[r2SCAN] Co₃Rh₂ in C2/m, No. 12: width of the hyperbolic frequency range = 0.00 eV, avg. Im ε_inter for λ from 800 to 2500 nm = 49
[r2SCAN] Pd₅GaBi in P4/mmm, No. 123: average net Bader charge per Pd atom = -0.24 e, average net Bader charge per Ga atom = 0.70 e, average net Bader charge per Bi atom = 0.50 e
[r2SCAN] Sr-celsian (strontium aluminosilicate) in C2/c, No. 15, 600 K: cubic force at classical thermal amplitudes (% of harmonic) = 19, 100 × τ_4ph⁻¹/τ_total⁻¹ for heat-carrying modes = 23, percentage contribution of tunneling to thermal conductivity = 70
[r²SCAN+DMFT at 600 K with a fixed double counting, paramagnetic] Mn₈CuAl₃B₈ in P2/m, No. 10, double counting: fixed, bands: r2scan, kelvin: 600: paramagnetic DMFT band gap = 0.0 eV, DMFT long-time local moment along one axis in the paramagnetic state, maximum over sites = 0.43 μ_B, largest single-axis instantaneous local moment from dynamical mean-field theory = 1.92 μ_B
[r²SCAN+rVV10 with HSE06 band edges] SnSiSe₃ in P2₁/c, No. 14, selenium antisite on the silicon site (remark: further charges may be stable): (2+/0) defect level above the top of the valence band = 0.40 eV, (2+/0) defect level below the bottom of the conduction band = 1.81 eV, (−/2−) defect level above the top of the valence band = 1.09 eV, (−/2−) defect level below the bottom of the conduction band = 1.12 eV, (2−/3−) defect level above the top of the valence band = 1.27 eV, (2−/3−) defect level below the bottom of the conduction band = 0.94 eV
[HSE06] Cs₂LiTiF₆ in C2/m, No. 12: computed band gap E_g = 3.28 eV
[r²SCAN+rVV10] defect chalcopyrite HgIn₂Te₄: E_form = -0.38 eV/atom
[HSE06] MgZr in P4/nmm, No. 129, (101) face, 8.7-Å-thick slab: electron work function = 3.48 eV
[rVV10] C₁₈H₁₀Te₂ in P2₁/c, No. 14: computed band gap E_g = 1.83 eV
[HSE06] YP₅ (yttrium pentaphosphide) in P2₁/m, No. 11, +1.6% [010] uniaxial strain: computed band gap E_g = 0.70 eV
[r2SCAN] Sc₂NiAl₈ in P4/mmm, No. 123, (113) face, top layer 2 Al, then ScAl: surface energy per unit area = 1.39 J m⁻²
[PET-OMat-S (machine-learned potential)] Zr2Ta2C3 in C2/m (remark: without LO-TO splitting): ω_max(Γ) = 666 cm-1
[r²SCAN+rVV10] C₁₄H₁₀CuN₂O₁₁Sr in P1̄, No. 2: energy above the ground-state hull = 158 meV/atom, E_coh per atom = 5.34 eV/atom, calculated density = 2.39 g/cm3
[r²SCAN+rVV10 shifted to the HSE06 gap] C₅H₇N₃O₃ in P2₁/c, No. 14: energy at which direct absorption first reaches 1 per micrometre = 4.68 eV, computed E_onset − E_g = 0.08 eV, energy at which direct absorption first reaches 10 per micrometre = 4.74 eV, linear absorption coefficient (direct transitions, 589 nm) = 0.00 per μm, limiting efficiency of a 0.5-micrometre-thick solar cell based on the direct absorption spectrum = 0.0 %
[r²SCAN with HSE06 band edges] Al₇BN₈ in Cm, No. 8, substitutional antimony impurity at the aluminum site, Wyckoff site 4b, x = 0.34, y = 0.24, z = 0.17: unpaired electron number in the q = +2 state = 0.00, unpaired electron number in the q = +1 state = 1, unpaired electron number in the q = 0 state = 0.00, unpaired electron number in the q = -2 state = 0.00
[r2SCAN] MgHf4Zr5 in P4/mmm: reflectivity (450 nm) = 53 %, reflectivity (550 nm) = 57 %, reflectivity (633 nm) = 60 %, reflectivity (650 nm) = 61 %